Formula  Symmetry  Case  experimental value  Functional  Remark  Result
cubic Hg₃MnSe₄  No. 215  -  -  r²SCAN  -  maximum atomic magnetic moment μ_max 4.28 Bohr magnetons; saturation magnetisation μ_0M_s 0.00 T; min(E_non-FM) − E_FM -18 meV per magnetic atom
TiTaWO6  P1  -  -  r2SCAN+U  -  average volume per atom 11.1 Å³/atom
cubic ordered CsI₀.₂₅Cl₀.₇₅  No. 229  -  -  LDA  -  mean high-frequency relative permittivity 3.280; direction-averaged n(0) 1.811; birefringence (n_e − n_o) 0.000
monoclinic BrClPd  No. 14  -  -  r²SCAN  -  high-frequency dielectric constant ε_∞ (r2SCAN) 8.80
tetragonal HLi₅  No. 139  -  -  r²SCAN  -  ΔE_f -0.09 eV/atom
monoclinic As₂P₃Y  No. 11  -  -  r²SCAN  -  density 4.16 g/cc; signed distance to the hull of all other phases (positive above) 115 meV atom⁻¹; cohesive energy E_c 3.86 eV/atom
tetragonal K₂O₄U  No. 139  element: O  -  r²SCAN  -  average screening-induced shift of the oxygen 1s level 1.34 eV
SrAs2O6  P63/mcm  -  -  r²SCAN  -  bulk modulus 125 GPa
tetragonal MgN₂Sn  No. 122  -  -  GGA-PBEsol  -  Debye temperature from elastic wave velocities 471.4 K
monoclinic Br₄Fe₂O  No. 12  -  -  r2SCAN+U+rVV10  -  maximum atomic magnetic moment μ_max 3.46 Bohr magnetons; saturation magnetisation μ_0M_s 0.00 T; min(E_non-FM) − E_FM -293.7 meV per magnetic atom
tetragonal I₂N₂NaSc  No. 127  S_{I}, 25% S doping  -  r²SCAN  -  mean density of states in a window of roughly ±0.4 eV centred on E_F 0.374 states/eV per atom
LiRhS2  P-3m1  -  -  r²SCAN  -  density 4.58 g/cc; signed distance to the hull of all other phases (positive above) -13 meV atom⁻¹
tetragonal SrTl₄  No. 87  wavelength: 800, thickness: 10  -  GGA-PBEsol  -  smallest eigenvalue of the plasma frequency tensor 5.27 eV; reflectance at 800 nm 73 %; −ε_1/ε_2 at 800 nm 0.54; L* 88; a* (CIE 1976 L*a*b*) -2; CIE b* -4
Na2AgBiBr6  R3  -  -  r2SCAN+rVV10  -  magnetic moment per atom 0.00 μB/atom
tetragonal Cl₂FTi  No. 131  -  -  HSE06  -  calculated E_g 2.63 eV
rhombohedral ordered CuSe₀.₂₅S₀.₇₅  No. 166  -  -  r2SCAN+rVV10  -  magnetic moment per atom 0.00 μB/atom
ZnIn2S4  R3m  -  -  derived from a calculation of effective masses (r2SCAN on HSE06+D3's structure, without spin-orbit coupling)  -  average in-plane electron effective mass (r2SCAN) 0.20 m_0
cubic H₆MgNaRh  No. 216  -  -  LDA  -  average volume per atom 8.3 Å³/atom
rhombohedral As  No. 160  -  As (yellow): formation enthalpy = 15 kJ/mol (298 K, relative to grey As)  r2SCAN+rVV10  -  ΔE_f 0.10 eV/atom
rhombohedral C₄EuNTa₄  No. 160  -  -  r²SCAN  -  magnetic moment per atom 0.67 μB/atom
C₂CoN₂S₂  -  nanosheet, in-plane strain: +3%, biaxial  -  LDA  -  average nearest-neighbour interatomic distance 1.405 Å; vertical height h between the lowest and highest atoms 2.698 Å; d_min(N–first shell) 1.178 Å; longest N bond length in the first coordination shell 1.178 Å
monoclinic O₁₁Ra₅Sc₄  No. 9  -  -  r²SCAN  -  average volume per atom 17.9 Å³/atom
trigonal ordered Sn₀.₆₂₅Si₀.₃₇₅  No. 156  under biaxial strain of +1.5% in the (0001) plane  -  MACE-MPA-0 (machine-learned potential)  -  average volume per atom 30.0 Å³/atom
orthorhombic HgSiSr  No. 74  -  -  r²SCAN  -  ΔE_f -0.50 eV/atom
orthorhombic BeK₂P₂Zn  No. 59  -  -  HSE06  -  calculated E_g^dir 1.65 eV
rhombohedral ordered Mg₀.₅Hg₁.₅F₃  No. 155  -  -  r2SCAN, static, by perturbation theory  -  powder-averaged static SHG coefficient 2.70 pm/V; maximum co-polarised NLO coefficient d in the static limit 3.91 pm/V
cubic Au₂HfSn  No. 225  -  -  MACE-MPA-0 (machine-learned potential)  -  ΔE_f -0.27 eV/atom
cubic Nb₂Ta  No. 227  -  -  r²SCAN  -  ΔE_f 0.11 eV/atom
cadmoselite (CdSe)  -  under biaxial strain of -3% in the (0001) plane  unstrained CdSe (P63mc): hole mass = 0.6 m_e  GGA-PBEsol  -  directional harmonic mean hole mass ⟨1/m_h*⟩⁻¹ 0.138 m_0; strain energy 13.79 meV atom⁻¹; mean in-plane stress σ_∥ (positive = tensile) -2.593 GPa
fcc In  -  -  -  GGA-PBEsol  doubtful  mean carrier speed at the Fermi energy 14.33 10⁵ m/s
Au2ZnAl  Fm-3m  -  -  r²SCAN  -  ΔE_f -0.26 eV/atom
ScRu2Sb  Fm-3m  -  -  r2SCAN+rVV10  -  average volume per atom 15.8 Å³/atom